First-principles data

crystal & space group & theory & total magnetic moment per atom [μ_B/atom] \\
\hline
monoclinic Ir$_2$La$_2$Y$_3$ & C2/m & DFT (r2SCAN) & 0.0 \\
monoclinic CLa$_6$Si$_2$ & P2$_1$/c & DFT (r2SCAN) & 0.4 \\
triclinic AgO$_{14}$P$_4$Ru$_2$ & P$\bar{1}$ & DFT (r2SCAN) & 0.1 \\
tetragonal O$_6$V$_2$W & P4$_2$/mnm & r²SCAN+U & 0.0 \\